DFT results

1. monoclinic TeSO₄ (space group Cc, no. 9), neutral oxygen vacancy (site 4 of 4), calculated in a cell of 24 atoms: HSE average nearest-neighbor outward relaxation at the defect site -0.068 angstrom, largest displacement of a host atom 0.310 angstrom
2. tetragonal BiSn₃Mg₄Ba₂ (space group P-4m2, no. 115), neutral magnesium vacancy (site 2 of 3), calculated in a cell of 30 atoms: r²SCAN average nearest-neighbor outward relaxation at the defect site -0.001 angstrom, largest displacement of a host atom 0.151 angstrom
3. monoclinic Zn₄SSe₃ (space group Cm, no. 8), neutral sulfur vacancy, calculated in a cell of 32 atoms: HSE average nearest-neighbor outward relaxation at the defect site -0.185 angstrom, largest displacement of a host atom 0.594 angstrom
4. triclinic Mo₂AsS₂ (space group P-1, no. 2), neutral arsenic vacancy, calculated in a cell of 30 atoms: r²SCAN average nearest-neighbor outward relaxation at the defect site 0.061 angstrom, largest displacement of a host atom 0.123 angstrom
5. trigonal SnLaMg (space group P31m, no. 157), neutral tin vacancy (next to 3 La and 6 Mg), calculated in a cell of 27 atoms: r²SCAN average nearest-neighbor outward relaxation at the defect site -0.136 angstrom, largest displacement of a host atom 0.170 angstrom
6. Zr5Sn3S (space group P63/mcm), neutral Zr-on-Sn antisite, 36-atom cell: r²SCAN average nearest-neighbor outward relaxation at the defect site -0.012 angstrom, largest displacement of a host atom 0.136 angstrom